{"compound": "BaMg₂Sb₂", "space_group": "P3̄m1", "system": "barium antisite on the magnesium site, at the chemical potential limit most favorable to the defect", "method": "r²SCAN+rVV10 with HSE06 band edges", "ΔE_f(q = 0) with the Fermi energy at the VBM [eV]": 1.62}